DFT results

C₁₇H₁₉ClN₂O₃ (space group C2); r²SCAN+rVV10; C11 21.8 GPa; C12 11.1 GPa; C13 15.3 GPa; C22 27.2 GPa; C23 19.5 GPa; C33 26.8 GPa
thorium monosulfide (space group Fm3̄m); r2SCAN; C11 300 GPa; C12 35.5 GPa; C44 13.1 GPa
TiNb₂Sb (space group Ama2); r2SCAN; C44 73.2 GPa; C55 30.8 GPa; C66 39.4 GPa
La7IrPt4 (space group Cm); r2SCAN; C44 6.1 GPa; C55 16.4 GPa; C66 26.6 GPa; C15 1.7 GPa; C25 3.1 GPa; C35 5.3 GPa
NaBa₄B₁₀O₁₈ClF₂ (space group P2₁/c); r2SCAN; C46 10.4 GPa
Na₂Fe(SO₄)F₃ (space group P2₁/m); r²SCAN+U; C44 31.1 GPa; C55 16.6 GPa; C66 20.1 GPa; C15 2.6 GPa; C25 -2.8 GPa; C35 11.6 GPa
TaNb₂W₂Mo₄ (space group C2/m); r2SCAN; C11 377 GPa; C12 155 GPa; C13 211 GPa; C22 439 GPa; C23 163 GPa; C33 394 GPa
La₂MnFeSi₄ (space group Amm2); r2SCAN; C11 157 GPa; C12 48.4 GPa; C13 65.8 GPa; C22 168 GPa; C23 51.9 GPa; C33 146 GPa